First-principles data

Crystal & Symmetry & Theory & Result \\
\hline
ZrTaVSi6 & P2 & GGA-PBEsol & volume of the conventional unit cell 130.2 Å³; number of atoms in the cell 9 \\
NpMg3O6 & R-3 & r²SCAN+U & volume of the conventional unit cell (hexagonal axes, 60 atoms) 714.6 Å³ \\
NiCoSi2 & Pmc21 & MACE-MPA-0 (machine-learned potential) & volume of the conventional unit cell 94.87 Å³; number of atoms in the cell 8 \\
W11Mg12SeO48 & C2 & r²SCANh & volume of the conventional unit cell (Z = 2) 1549 Å³; volume per atom 10.76 Å³ \\